{"formula": "TiAl3-type TaGa3", "xc": "PBEsol + SOC", "maximum phonon energy [meV]": 30}
{"formula": "Ca3Pd2Ga2", "sg": "Pbcm, orthorhombic", "xc": "PBEsol", "maximum phonon energy [meV]": 27}